First-principles data

We ran r2SCAN and r2SCAN+rVV10 on rhombohedral ReBr₃ (trirhenium nonabromide) (space group No. 166) and found that its largest ωLO among the polar modes is 279 cm^-1.